{"formula": "tetragonal Rh₄FeZrMg₂", "sg": "#123", "xc": "r²SCAN", "distance between the nearest iron and rhodium atoms [Å]": 2.65, "distance between the nearest magnesium and rhodium atoms [Å]": 2.65, "distance between the nearest zirconium and rhodium atoms [Å]": 2.73}
{"formula": "La8Ge5S", "sg": "I-4", "xc": "r²SCAN", "distance between the nearest lanthanum and sulfur atoms [Å]": 3.02, "distance between the nearest lanthanum and germanium atoms [Å]": 3.04}